* NiMnY₂ in I4₁md, tetragonal: r2SCAN meta-GGA unit cell volume (Z = 4) 357.9 Å³, volume per atom 22.37 Å³